{"compound": "Ca₂YRuO₆", "space_group": "Pc, no. 7", "method": "DFT-r2SCAN", "total magnetic moment per atom [μB/atom]": 0.00}
{"compound": "Ba₂Pt₃AuGa₄", "space_group": "P4̄m2, no. 115", "method": "DFT-r2SCAN", "theoretical fundamental gap including spin–orbit effects [eV]": 0.00}